Calculated properties

1. BaO<sub>5</sub>Zr<sub>2</sub> in C2/m, holes: r²SCAN + SOC thermoelectric power (TEP) at 900 K with doping of 1e+18 per cubic centimetre 774 uV/K, thermoelectric power (TEP) at 900 K with doping of 1e+19 per cubic centimetre 576 uV/K, thermoelectric power (TEP) at 900 K with doping of 1e+20 per cubic centimetre 378 uV/K, thermoelectric power (TEP) at 900 K with doping of 1e+21 per cubic centimetre 190 uV/K
2. ilmenite-type CuO<sub>3</sub>V in R-3, fluorine atom occupying an oxygen lattice site (F<sub>O</sub>), defect formation energy minimized over growth conditions: r²SCAN with HSE06 band edges (remark: further charges may be stable) formation energy (E<sub>F</sub> = E<sub>g</sub>/2) 0.35 eV
3. C3H5CdNO2S in P212121: r²SCAN+rVV10 elastic modulus c<sub>44</sub> 12.9 GPa, elastic modulus c<sub>55</sub> 15.9 GPa, elastic modulus c<sub>66</sub> 26.2 GPa
4. Ga3AlAsSb3 in Pmm2: r2SCAN wavenumber of the lowest-lying optical phonon at the Brillouin zone centre (negative if imaginary) 57.15 cm-1
5. In<sub>2</sub>Ru in P4/mmm: RPA on RPBE's orbitals, for r²SCAN's lowest face surface energy γ (RPA) 1.33 J m⁻²
6. BaPdP2 in Cmcm: r2SCAN mean Bader charge on barium atoms 1.31 e, mean Bader charge on palladium atoms -0.21 e, mean Bader charge on phosphorus atoms -0.55 e
7. SrMgSi in Pnma: r²SCAN + SOC (remark: The undoped crystal's own electrons and holes change the coefficient by 10 μV/K or more up to 10¹⁸ per cm³ at 300 K, up to 10¹⁹ at 600 K and up to 10²⁰ at 900 K, and the second set's often at heavier doping and lower temperature too. Those values, of which some even have their sign reversed, hang on the gap, and on giving electrons and holes the same relaxation time. r2SCAN usually makes a gap too narrow. HSE06 gives these bands a gap of 0.35 eV) intrinsic thermopower at 300 K with a scattering rate proportional to the density of states -189 uV/K, intrinsic thermopower at 600 K with a scattering rate proportional to the density of states -154 uV/K, intrinsic thermopower at 900 K with a scattering rate proportional to the density of states -89 uV/K
8. AlBa<sub>3</sub>F<sub>9</sub> in Pnma, fluorine vacancy (V<sub>F</sub>), 4c site at fractional coordinates (0.36, 0.25, 0.65), growth optimized for forming this defect: r²SCAN with HSE06 band edges formation energy at the VBM for charge state +1 -5.45 eV, formation energy at the VBM for charge state 0 1.23 eV, formation energy at the VBM for charge state -1 9.22 eV
9. InGa3As4 in Pmm2: r2SCAN E<sub>f</sub> -0.43 eV/atom
10. RuSnY<sub>4</sub> in C2/c, 119Sn Mössbauer parameters: r2SCAN chemical isomer shift of tin relative to SnO<sub>2</sub> or CaSnO<sub>3</sub> 1.81 mm/s, Mössbauer quadrupole splitting of tin -1.18 mm/s, Sn-site V<sub>zz</sub> 14.2 ×10²¹ V/m², electric field gradient asymmetry η at the tin nucleus 0.07
11. C<sub>12</sub>H<sub>13</sub>BN<sub>8</sub> in P2<sub>1</sub>: r²SCAN+rVV10 E<sub>f</sub> -0.09 eV/atom
12. COTe in R3m: DSH calculated band gap E<sub>g</sub> 5.57 eV